{"compound": "Mn2NiAl3", "space_group": "P4/mmm", "method": "PBEsol", "density of states N(E) averaged over approximately E_F ± 0.2 eV [states/eV per atom]": 0.498, "spin polarization near E_F [%]": -29.76, "maximum atom-resolved spin moment [Bohr magnetons]": 2.129, "MAE per atom (> 0 for easy axis) [meV/atom]": 0.118, "magneto-crystalline anisotropy energy (MAE) per volume (positive values favour an easy axis) [MJ/m³]": 1.533, "orbital moment of the most magnetic element [Bohr magnetons]": 0.029}
{"compound": "Gd4BiSbN4", "space_group": "P4/mmm, No. 123", "system": "same cell size and shape as Gd4BiSbO4", "method": "PBEsol", "density of states N(E) averaged over approximately E_F ± 0.2 eV [states/eV per atom]": 0.539, "spin polarization near E_F [%]": 51.04, "Voigt–Reuss–Hill shear modulus [GPa]": 19.68, "polycrystalline Young's modulus (Hill) [GPa]": 52.61, "single-crystal elastic constant C11 [GPa]": 88.92, "single-crystal elastic constant C12 [GPa]": 52.92}
{"compound": "V2Co3", "space_group": "I4/mmm, No. 139", "system": "16 GPa", "method": "r2SCAN+rVV10", "density of states N(E) averaged over approximately E_F ± 0.2 eV [states/eV per atom]": 0.765, "spin polarization near E_F [%]": -12.49, "maximum atom-resolved spin moment [Bohr magnetons]": 1.539}
{"compound": "SrVF6", "space_group": "Fm-3m, No. 225", "method": "r2SCAN+SOC", "density of states N(E) averaged over approximately E_F ± 0.2 eV [states/eV per atom]": 0.991, "maximum atom-resolved spin moment [Bohr magnetons]": 0.996, "maximum on-site orbital magnetic moment (absolute value) [Bohr magnetons]": 0.120}